First-principles data

DFT-PBEsol predicts that Na2BeGeSe4 (I-4, No. 82) has a computed band gap of 1.93 eV. HISS predicts that germanium diselenide (GeSe2) (P6_3mc, No. 186) (-3% isotropic strain within the (0001) plane) (remark: doubtful) has a computed band gap of 0.22 eV. In experiments on unstrained GeSe2 (amorphous), the optical gap is 2.18 eV (298 K, Tauc gap). evGW0@r2SCAN predicts that B2NP (P-4m2, No. 115) (-1.5% isotropic strain within the (110) plane) has a computed band gap of 2.19 eV. DFT-HSE06 predicts that Sr2AgBi2 (C2/m) has a computed band gap of 0.00 eV. HSE06+D3 predicts that Bi2SnTe4 (R-3m, No. 166) has a computed band gap of 0.74 eV. HSE06+D3(BJ) gives B4NP2As (Pmm2, No. 25) a computed band gap of 0.00 eV. DFT-HSE06 gives NdTaO4 (P21/c) (remark: 4f levels left out) a computed band gap of 5.25 eV. DFT-r2SCAN gives Sc3Au4Ge2 (P-62m, No. 189) a computed band gap of 0.00 eV. DFT-HSE06 predicts that Pd3Zn (P-6m2, No. 187) (in the Cu3Zn lattice) has a computed band gap of 0.00 eV. DFT-HSE06 gives KNbV2O8 (Pnma) a computed band gap of 3.95 eV. rMS-RPBEl gives GaSn (P-6m2, No. 187) a computed band gap of 0.00 eV. r2SCANh predicts that CaMo2O4 (I4_1/amd, No. 141) (under uniaxial strain of +3.6% in the [100] direction, other dimensions fixed) has a computed band gap of 1.98 eV.